Ti₃InS₆ (No. 148) / r2SCAN+D3(BJ) (remark: doubtful: it relaxed to a cell whose proportions differ from the given one's by over 8%) / DOS within ~0.4 eV of EF: 0.466 states/eV per atom
La₂MnPt₃As₄ (No. 115), v_Pt[0] defect (4-fold site), supercell size: 30 atoms / PBEsol (remark: not the ground state) / DOS within ~0.4 eV of EF: 0.513 states/eV per atom / near-EF spin polarization: -30.86 % / total spin moment per cell: 10.79 Bohr magnetons / largest atomic spin magnetic moment: 3.392 Bohr magnetons
Nb2WIrO8 (Imm2) / r2SCAN+SOC / DOS within ~0.4 eV of EF: 0.385 states/eV per atom
CsUZrTe₅ (No. 51) / PBEsol+D3(BJ)-ATM / DOS within ~0.4 eV of EF: 0.884 states/eV per atom / near-EF spin polarization: 69.15 % / largest atomic spin magnetic moment: 1.785 Bohr magnetons
L12 FePd₃ (No. 221), Ni_Fe defect, Ni doping level: 25% / LDA / DOS within ~0.4 eV of EF: 1.170 states/eV per atom / near-EF spin polarization: -36.08 % / total spin moment per cell: 13.55 Bohr magnetons / largest atomic spin magnetic moment: 3.156 Bohr magnetons
ZrNbC (No. 156), SL with (m, n) = (3, 3) / r2SCAN / DOS within ~0.4 eV of EF: 0.691 states/eV per atom
VWRu6 (P-6m2), neutral Ru vacancy (site 1 of 2), 24-atom cell / r2SCAN / DOS within ~0.4 eV of EF: 1.005 states/eV per atom
Ca₂Hf₃ZrIr₄ (No. 21) / BEEF-vdW / DOS within ~0.4 eV of EF: 0.628 states/eV per atom / mixing enthalpy with respect to I4/mmm CaHf₂Ir₂ and I4/mmm CaZr₂Ir₂: 0.702 meV/atom
C₂₀H₂₀F₆O₄PS₁₂ (No. 2), uniaxial strain ε = -0.75% along [010] / r2SCAN+D4 / DOS within ~0.4 eV of EF: 0.068 states/eV per atom
MoIr (Pnma) / MS1 / DOS within ~0.4 eV of EF: 0.764 states/eV per atom
Au₅Cu₃ (No. 123), Ag_Cu defect (site 1 of 2), Ag doping level: 8.33% / LDA / DOS within ~0.4 eV of EF: 0.292 states/eV per atom
Sr₂Au₂Ge₃ (No. 63) / r2SCAN+SOC / DOS within ~0.4 eV of EF: 0.311 states/eV per atom
Ca₄RhAg₃ (No. 166), Fe_Rh defect, on 1 of 4 sublattice sites / r2SCAN / DOS within ~0.4 eV of EF: 0.527 states/eV per atom / near-EF spin polarization: -2.58 % / largest atomic spin magnetic moment: 3.314 Bohr magnetons
hexagonal YSi₂, Na_Si defect, Na doping level: 6.25% / HSE06 (remark: doubtful) / DOS within ~0.4 eV of EF: 0.423 states/eV per atom
Ta3Sn (Pm-3n), Bi substituting for Sn, 12.5% Bi / TASK / DOS within ~0.4 eV of EF: 0.824 states/eV per atom
Ru₂PtGa₃ (No. 123) / MVS / DOS within ~0.4 eV of EF: 0.421 states/eV per atom
Pd5SnSe (P4/mmm), neutral Sn-on-Pd antisite (11-fold site), 28-atom cell / rev-vdW-DF2 / DOS within ~0.4 eV of EF: 0.526 states/eV per atom
ZrFe4P2 (P42/mnm), neutral Fe-on-Zr antisite, 28-atom cell / PBEsol / DOS within ~0.4 eV of EF: 1.037 states/eV per atom / near-EF spin polarization: -6.39 % / total spin moment per cell: 12.69 Bohr magnetons / largest atomic spin magnetic moment: 2.694 Bohr magnetons
Ru4CoIr7 (C2), -3.6% uniaxial strain along [010] / HSE06 / DOS within ~0.4 eV of EF: 0.686 states/eV per atom / ΔE vs. the undeformed cell: 40.25 meV/atom / uniaxial tensile stress (negative in compression): -27.72 GPa
Mg₄AgPt₃Sb₄ (No. 215) / PBEsol (remark: doubtful) / DOS within ~0.4 eV of EF: 0.309 states/eV per atom / mixing enthalpy with respect to F4̄3m MgPtSb and F4̄3m MgAgSb: -12.44 meV/atom
Ca₈PN₄ (No. 216), C_N defect, C doping level: 25% / HISS (remark: doubtful: the average over energy may be far from the value at the Fermi level itself, and can even change the other way) / DOS within ~0.4 eV of EF: 0.371 states/eV per atom
VCrW₆ (No. 59), SL with (m, n) = (2, 2) / AM05 / DOS within ~0.4 eV of EF: 0.531 states/eV per atom
Ni2PdSn4 (C2/m) / SG4 / DOS within ~0.4 eV of EF: 0.371 states/eV per atom
Ta₂CrB₂ (No. 127), Mn_Cr defect, on 1 of 6 sublattice sites / HSE06 / DOS within ~0.4 eV of EF: 0.163 states/eV per atom